We ran r2SCAN on Hf<sub>2</sub>Rh<sub>3</sub>Sm (space group #123) and found that its mass density is 12.16 g/cc, its signed distance to the hull of all other phases (positive above) is 4 meV atom⁻¹ and its DOS(E<sub>F</sub>) is 0.80 per eV per atom.
We ran r2SCAN on Cr<sub>4</sub>RuV<sub>5</sub> (space group #123) and found that its ⟨q<sub>Bader</sub>⟩(V) is 0.58 e, its ⟨q<sub>Bader</sub>⟩(Cr) is -0.42 e and its ⟨q<sub>Bader</sub>⟩(Ru) is -1.24 e.
When O<sub>6</sub>PdSr<sub>4</sub> (space group #167) is calculated with r2SCAN, the maximum phonon frequency is 566 1/cm, the frequency of the highest longitudinal optical (LO) mode at the Γ point is 566 1/cm, the DOS-weighted average phonon frequency ω<sub>av</sub> is 280 1/cm, the first-moment Debye temperature is 536 K, the largest phonon band gap is 14 1/cm and the zero-point vibrational energy (ZPVE) is 52.0 meV atom⁻¹.
We ran r2SCAN on ordered Ba<sub>0.5</sub>Sr<sub>1.5</sub>In (space group #26) and found that its ⟨q<sub>Bader</sub>⟩(Ba) is 1.01 e, its ⟨q<sub>Bader</sub>⟩(Sr) is 1.20 e and its ⟨q<sub>Bader</sub>⟩(In) is -2.31 e.
When BiMoN<sub>3</sub> (space group #63) (in the unit cell of YMoN<sub>3</sub>) is calculated with HSE06, the average nearest-neighbor distance is 1.905 Å and the mean distance between the bismuth site and the 7 closest atoms is 2.459 Å.
We ran PET-OMAD-S (machine-learned potential) on ZrNbRe2 (space group P4/mmm) (+1.12% shear strain between [100] and [001]) and found that its lowest zone-centre optic mode frequency (negative when imaginary) is 121.0 1/cm.
We ran r2SCAN+rVV10 on Se<sub>4</sub>TaTi (space group #10) and found that its Ti 3d orbital occupancy per atom is 2.7, its occupied Ti 3d band centre relative to E<sub>F</sub> is -3.01 eV, its Ta 5d orbital occupancy per atom is 3.8, its Se 4p orbital occupancy per atom is 4.4 and its occupied Se 4p band centre relative to E<sub>F</sub> is -3.49 eV.
We ran r2SCAN on F<sub>6</sub>NaRhTl<sub>2</sub> (space group #225) and found that its shear elastic modulus is 22.9 GPa, its Young modulus is 59.9 GPa, its Poisson's ratio σ is 0.31, its mass density is 7.06 g/cc, its bulk modulus −V(∂P/∂V) is 52.3 GPa and its A^U is 0.40. Measurements on F6NaRhTl2 (Fm-3m) find a density of 7 g/cm³ (elpasolite, powder).
When H<sub>2</sub>Li<sub>2</sub>MgN<sub>2</sub> (space group #60) is calculated with HSE06, the calculated band gap E<sub>g</sub> is 3.78 eV.
We ran MACE-MPA-0 (machine-learned potential) on neutral V<sub>Pt</sub> (site 2 of 4) in GaMg<sub>2</sub>Pt<sub>9</sub> (space group #123) (relative to the pure elements, supercell of 24 atoms) and found that its formation enthalpy is 1.40 eV.
We ran r2SCAN on CuRhZr<sub>2</sub> (space group #38) and found that its lightness in the CIE L*a*b* color space is 77, its CIELAB a* is 1, its CIELAB b* is 2 and its chroma C* is 2.
We ran HSE06 on famatinite Cu<sub>3</sub>S<sub>4</sub>Sb (space group #121) (remark: doubtful) and found that its calculated minimum direct band gap is 0.434 eV. In experiments on it, the band gap is 0.74 eV (famatinite, 298 K).
We ran r2SCAN+rVV10 on P63/mmc Ru(10-11) on F-43m BAs(110) and found that its closest atomic contact across the interface is 2.09 Å and its interfacial dipole shift is 0.10 eV.
When AlCaFO<sub>4</sub>Sr<sub>2</sub> (space group #69) is calculated with r2SCAN, the elastic modulus c<sub>44</sub> is 81.5 GPa, the elastic modulus c<sub>55</sub> is 67.1 GPa and the elastic modulus c<sub>66</sub> is 57.5 GPa.
We ran r2SCAN on Ca<sub>3</sub>MgO<sub>4</sub> (space group #65) (uniaxial strain ∥ [001]: +1.6%, transverse dimensions constant) and found that its lowest zone-centre optic mode frequency (negative when imaginary) is 104.3 1/cm, its average ε<sub>∞</sub> is 3.477 and its directionally averaged long-wavelength refractive index is 1.865.
We ran AM05 on In<sub>2</sub>S<sub>4</sub>Sr (space group #97) and found that its calculated minimum direct band gap is 2.241 eV.